At the PBEsol level, rhombohedral Al5 Ga2 P7 [R3m, rhombohedral] shows a min. optical phonon freq. at Γ (imag. as negative) of 49.47 cm^-1, a mean clamped-ion dielectric constant of 8.932, a direction-averaged lattice contribution to the thermal conductivity at 300 K of 42.81 W/(m·K), a basal-plane (⊥ c) lattice thermal conductivity at T = 300 K of 50.67 W/(m·K), a c-axis phonon thermal conductivity κ_ph at T = 300 K of 27.08 W/(m·K) and a lattice thermal conductivity (κ_xx + κ_yy + κ_zz)/3 at 300 K with one isotope per element of 43.62 W/(m·K).

At the r2SCAN+rVV10 level, MgGaAlTe4 [I-4] shows a highest principal lattice thermal conductivity (LTC) at 300 K from an r2SCAN phonon BTE calculation of 5.71 W/(m·K).

At the r2SCAN+U level, triclinic Fe9 O32 P8 [P-1, triclinic] shows an energy above the convex hull of 78 meV per atom and a density ρ of 3.33 g/cm3.

According to r2SCAN+rVV10, trigonal Ba1 Bi1 H1 Mg1 [P3m1, trigonal] has an electron band mass of 0.26 m₀.

According to r²SCAN, rhombohedral B4 N1 Zr3 [R-3m, rhombohedral] has a density ρ of 6.39 g/cm3, an E_compound − E_competing phases of 34 meV per atom, a crystal binding energy relative to isolated atoms of 7.08 eV per atom and a DOS(E_F) of 0.20 per eV per atom.

According to PBEsol, orthorhombic Au1 Cs4 H3 [Fmmm, orthorhombic] (Fmmm-type ordering) has a volume of 35 Å3/atom.

According to MACE-MPA-0+D3(BJ) (machine-learned potential), rhombohedral As6 Ga5 In3 P2 [R3m, rhombohedral] (+1.6% (0001) biaxial strain, out-of-plane dimension fixed) has a min. optical phonon freq. at Γ (imag. as negative) of 25.07 cm^-1.

At the HSE06 level, Ca2SeS [R-3m] shows a calculated smallest direct band-gap energy E_g,dir of 3.97 eV, a calculated band gap with SOC of 2.97 eV and a calculated minimum direct band gap with spin-orbit coupling of 3.92 eV.

At the r2SCAN+rVV10 level, simple cubic Po shows a N(E_F) with SOC of 0.57 per eV per atom.

According to r²SCAN, SrCa2Ga4 [Immm] has a volume of 26 Å3/atom.

According to r2SCAN+rVV10, LiLaSb2 [P4/nmm] has an imaginary part of the interband dielectric function at 3 eV of 14 and an imaginary part of the interband dielectric function at 5 eV of 8.2.

At the r2SCAN+rVV10 level, rhombohedral As1 Mo1 Na1 [R-3, rhombohedral] shows a heat of formation of -0.4 eV per atom.